Computed values

apatite-type Ba10(PO4)6S | r²SCAN | static permittivity: 11.6
KZn(HPO4)(H2PO4)·H2O (space group P-1) | r²SCAN | static permittivity: 6.0
Na2CaP4O12 (space group P4/nbm) | r²SCAN | static permittivity: 6.9
Ba2Sr2Bi2O (space group I4/mmm) | r2SCAN and r2SCAN+rVV10 | static permittivity: 26.7